Simulation summary

Calculations on Al2AuMgBa (space group Imm2, no. 44) with r2SCAN meta-GGA yield a mean Bader charge on barium atoms of 1.21 e, a mean Bader charge on magnesium atoms of 1.43 e, a mean Bader charge on gold atoms of -2.28 e and a mean Bader charge on aluminum atoms of -0.18 e.

With r2SCAN meta-GGA, we obtain for In2NiY (space group Cmcm, no. 63) a mean Bader charge on yttrium atoms of 1.61 e, a mean Bader charge on nickel atoms of -0.90 e and a mean Bader charge on indium atoms of -0.36 e.

With r2SCAN meta-GGA, we obtain for BiPbO2At (space group I4mm, no. 107) a mean Bader charge on lead atoms of 1.29 e, a mean Bader charge on bismuth atoms of 1.78 e, a mean Bader charge on oxygen atoms of -1.25 e and a mean Bader charge on astatine atoms of -0.58 e.

With r2SCAN meta-GGA, we obtain for Mn6CoRu5 (space group Immm) a mean Bader charge on manganese atoms of 0.66 e, a mean Bader charge on cobalt atoms of -0.35 e and a mean Bader charge on ruthenium atoms of -0.72 e.

With r2SCAN meta-GGA, we obtain for RhLa5Ge2 (space group Pbam, no. 55) a mean Bader charge on lanthanum atoms of 1.18 e, a mean Bader charge on rhodium atoms of -2.04 e and a mean Bader charge on germanium atoms of -1.93 e.

Calculations on ZnAu2Sr (space group Pnma, no. 62) with r2SCAN meta-GGA yield a mean Bader charge on strontium atoms of 1.42 e, a mean Bader charge on gold atoms of -0.86 e and a mean Bader charge on zinc atoms of 0.31 e.

With r2SCAN meta-GGA, we obtain for Zn2Rh2Y (space group P4/mbm, no. 127) a mean Bader charge on yttrium atoms of 1.60 e, a mean Bader charge on rhodium atoms of -0.94 e and a mean Bader charge on zinc atoms of 0.14 e.

With r²SCAN+U, we obtain for Ba2FePtO6 (space group Fm-3m) a mean Bader charge on barium atoms of 1.59 e, a mean Bader charge on iron atoms of 1.92 e, a mean Bader charge on platinum atoms of 1.76 e and a mean Bader charge on oxygen atoms of -1.14 e.